{"compound": "orthorhombic lithium chromium oxide (Li₃CrO₄)", "space_group": "#31", "method": "r2SCAN+U", "magnetic moment [μB per atom]": 0.1}
{"compound": "tetragonal zinc vanadium oxide (ZnV₂O₆)", "space_group": "#139", "method": "r2SCAN meta-GGA", "magnetic moment [μB per atom]": 0.0}
{"compound": "Ni5Pd3", "space_group": "P4/mmm", "method": "r2SCAN meta-GGA", "magnetic moment [μB per atom]": 0.6}
{"compound": "NaFe2(PO4)2", "space_group": "Pmma", "method": "r2SCAN+U", "magnetic moment [μB per atom]": 0.0}
{"compound": "Zr2Ta6C7", "space_group": "Fm-3m", "method": "r2SCAN meta-GGA", "magnetic moment [μB per atom]": 0.0}
{"compound": "hexagonal Li-Sr-Ag compound Li₃SrAg₂", "space_group": "#191", "method": "r2SCAN meta-GGA", "magnetic moment [μB per atom]": 0.0}
{"compound": "orthorhombic silver magnesium gold oxide (AgMgAuO₄)", "space_group": "#74", "method": "r2SCAN meta-GGA", "magnetic moment [μB per atom]": 0.0}
{"compound": "monoclinic TaON", "space_group": "#4", "method": "r2SCAN meta-GGA", "magnetic moment [μB per atom]": 0.0}
{"compound": "tetragonal aluminum vanadium oxide (AlVO₄)", "space_group": "#82", "method": "r2SCAN meta-GGA", "magnetic moment [μB per atom]": 0.0}
{"compound": "orthorhombic cesium magnesium zinc oxide (Cs₄MgZnO₄)", "space_group": "#23", "method": "r2SCAN meta-GGA", "magnetic moment [μB per atom]": 0.0}
{"compound": "Ca2MnGe2", "space_group": "C2/m", "method": "r2SCAN meta-GGA", "magnetic moment [μB per atom]": 0.0}
{"compound": "monoclinic yttrium nickel boride (YNi₂B₂)", "space_group": "#15", "method": "r2SCAN meta-GGA", "magnetic moment [μB per atom]": 0.0}
{"compound": "hexagonal rubidium vanadium fluoride (RbVF₃)", "space_group": "#194", "method": "r2SCAN+U", "magnetic moment [μB per atom]": 0.0}
{"compound": "trigonal Na₃Y₂SbO₄", "space_group": "#164", "method": "r2SCAN meta-GGA", "magnetic moment [μB per atom]": 0.0}
{"compound": "rhombohedral manganese scandium tantalum oxide (Mn₂ScTaO₆)", "space_group": "#146", "method": "r2SCAN+U", "magnetic moment [μB per atom]": 0.0}
{"compound": "gadolinium nitride (GdN)", "system": "(001) surface slab, ca. 12 Å thick, outermost gadolinium exchanged for yttrium", "method": "DFT (PBE)", "magnetic moment [μB per atom]": 2.1}
{"compound": "Rb2Na2Au2Te5", "space_group": "Imm2", "method": "r2SCAN meta-GGA", "magnetic moment [μB per atom]": 0.0}
{"compound": "SnH2B2O5", "space_group": "Cm", "method": "r2SCAN+rVV10", "magnetic moment [μB per atom]": 0.0}
{"compound": "FeTeCl7", "space_group": "R3m", "method": "DFT (PBE)", "magnetic moment [μB per atom]": 0.0}
{"compound": "Sr₂CrWO₆ double perovskite", "space_group": "#87", "method": "r2SCAN+U", "magnetic moment [μB per atom]": 0.0}
{"compound": "LiScTi2O6", "space_group": "R3", "method": "r2SCAN meta-GGA", "magnetic moment [μB per atom]": 0.0}
{"compound": "rhombohedral manganese gallium nitride (Mn₃GaN)", "space_group": "#166", "method": "DFT (PBE)", "magnetic moment [μB per atom]": 0.0}
{"compound": "trigonal AsTeI", "space_group": "#164", "method": "r2SCAN+rVV10", "magnetic moment [μB per atom]": 0.0}
{"compound": "trigonal cesium bismuth chloride (Cs₂BiCl₆)", "space_group": "#164", "method": "r2SCAN meta-GGA", "magnetic moment [μB per atom]": 0.0}
{"compound": "rhombohedral yttrium telluride (Y₂Te₃)", "space_group": "#166", "method": "DFT (PBE)", "magnetic moment [μB per atom]": 0.0}
{"compound": "hexagonal zirconium tungsten carbide (Zr₂W₃C₅)", "space_group": "#194", "method": "r2SCAN meta-GGA", "magnetic moment [μB per atom]": 0.0}
{"compound": "hexagonal SbBr₅", "space_group": "#194", "method": "optB86b-vdW", "magnetic moment [μB per atom]": 0.0}
{"compound": "triclinic BaSb₂F₁₂", "space_group": "#2", "method": "r2SCAN+rVV10", "magnetic moment [μB per atom]": 0.0}
{"compound": "cubic barium titanium tungsten oxide (Ba₂TiWO₆)", "space_group": "#225", "method": "r2SCAN meta-GGA", "magnetic moment [μB per atom]": 0.0}
{"compound": "tetragonal FePS₄", "space_group": "#111", "method": "r2SCAN+rVV10", "magnetic moment [μB per atom]": 0.0}
{"compound": "ZrReMn", "space_group": "Imma", "method": "r2SCAN meta-GGA", "magnetic moment [μB per atom]": 0.0}
{"compound": "Cs2NiFeO4", "space_group": "I-4", "method": "r2SCAN+rVV10", "magnetic moment [μB per atom]": 0.2}